formula  symmetry  theory  electron-phonon coupling parameter λ_el-ph
Chevrel phase Mo6CaS8  -  linear response in r²SCAN  1.82
AlBaGe  P6_3/mmc  linear response in PBEsol  1.17
Ga5Cu2La  Immm  linear response in r²SCAN  0.44
Th2SeI2  R-3m  linear response in PBEsol  0.36